Simulation summary

[DFT (r2SCAN)] Ag16Cu8P7RhSe32 (P1): unit-cell volume = 1469 Å³, number of atoms in the cell = 64, volume per atom = 22.95 Å³
[r2SCANh] chalcocyanite (copper(II) sulfate): unit-cell volume = 270.5 Å³, number of formula units Z = 4, volume per atom = 11.27 Å³
[r2SCAN+rVV10] Cl6MgNaTm (P-31c): volume of the conventional unit cell = 443.0 Å³, number of formula units Z = 2
[r2SCAN+rVV10] CsS2Ta (P63/mmc): unit cell volume = 175.6 Å³, number of atoms in the cell = 8
[DFT (r2SCAN)] Hf2N2O (P21/m): unit cell volume (10 atoms) = 123.1 Å³
[DFT (r2SCAN)] AsEuLi (P-6m2): unit cell volume = 67.47 Å³, number of formula units Z = 1, volume per atom = 22.49 Å³
[r2SCAN+rVV10] CaNbN2 (R-3m): cell volume V (hexagonal axes, 12 atoms) = 144.1 Å³
[GFN1-xTB (tight binding)] AlB7P8 (Pmm2): unit cell volume = 268.1 Å³, number of formula units Z = 1